r2SCAN meta-GGA predicts that MnNi5 [Cmmm] has a formation energy of -0.13 eV/atom.

r2SCAN meta-GGA gives ordered Ba0.5Sr1.5Cd2Bi2S [#38] (pressurized to 6 GPa) (remark: doubtful) a density of states within about 0.4 eV of the Fermi level of 0.247 states/eV per atom.

r2SCAN + spin-orbit coupling gives MnRhIr2 [#119] a magnetic anisotropy constant of -1.96 MJ/m³ and a magnetic anisotropy energy of -0.68 meV per magnetic atom.

HSE06 hybrid DFT gives a pair made of a N dopant on a S site and a Ti dopant on a Mo site in molybdenite (moly disulfide) [#194] a binding energy (positive if they attract) (Fermi level at the valence band's top) of 0.14 eV, a binding energy (positive if they attract) (Fermi level at mid-gap) of -0.23 eV, a binding energy (positive if they attract) (Fermi level at the conduction band's bottom) of -1.10 eV and a binding energy (positive if they attract) (between neutral defects) of 0.14 eV.